crystal	symmetry	functional	result
YAgSe2	P-421m	DFT (r2SCAN)	m_h (∥ ab) 0.60 mₑ; m_h* along c 0.58 mₑ
tetragonal CH3NdO7S	#78	r2SCAN+rVV10	m_h (∥ ab) 6.0 mₑ; m_h* along c 2.5 mₑ
triclinic C9H14N2O2S	#2	r2SCAN+rVV10	m_h* (5° from b) 3.8 mₑ; effective mass of holes at an angle of 15° to [101] 8.2 mₑ; effective mass of holes at 22° to the bc-plane normal 13 mₑ
rhombohedral FrTbTe2	#166	r2SCAN+rVV10	m_h (∥ ab) 0.39 mₑ; m_h* along c 3.5 mₑ
tetragonal BaNd2MnS5	#140	DFT (r2SCAN)	m_h (∥ ab) 3.4 mₑ; m_h* along c 1.7 mₑ
trigonal RbNaPtCl6	#149	r2SCAN+rVV10	m_h (∥ ab) 7.5 mₑ; m_h* along c 4.7 mₑ
triclinic NaZnAsO4·2H2O	#2	DFT (r2SCAN)	effective mass of holes at an angle of 17° to [110] 10 mₑ; effective mass of holes at an angle of 20° to [1−10] 17 mₑ; valence-band hole effective mass at an angle of 6° to the reciprocal axis c* 39 mₑ
tetragonal BaAu2F8	#97	DFT (r2SCAN)	m_h (∥ ab) 3.8 mₑ; m_h* along c 18 mₑ
high-pressure UO3	-	DFT (r2SCAN)	effective mass of holes in the a direction 1.6 mₑ; m_h* along c 2.5 mₑ; m_h* along b 4.0 mₑ
orthorhombic LaCuSnS3	#62	DFT (r2SCAN)	m_h* along b 0.72 mₑ; effective mass of holes in the a direction 1.9 mₑ; m_h* along c 2.4 mₑ
ZnCo4O8	C2/m	r2SCAN+U	effective mass of holes at 16° to the bc-plane normal 1.5 mₑ; effective hole mass along a direction tilted 16° from the c axis 3.1 mₑ; m_h* along b 4.5 mₑ
triclinic K2NbBrCl6	#1	r2SCAN+rVV10	effective mass of holes at an angle of 4° to [10−1] 5.8 mₑ; effective mass of holes at an angle of 21° to [101] 33 mₑ